crystal & symmetry & method & energy above the ground-state hull [meV per atom] & E$_{coh}$ [eV per atom] & D(E$_{F}$) [per eV per atom] & Sommerfeld parameter γ from the bare DOS at E$_{F}$ [mJ/(mol K²)] & volumetric mass density [g/cm^3] & energy of formation including the spin-orbit interaction [eV per atom] \\
\hline
TaMnB$_{2}$ & Pnma, no. 62 & r2SCAN & 101 & 6.47 & 0.36 & 3.36 & 10.96 & -0.574 \\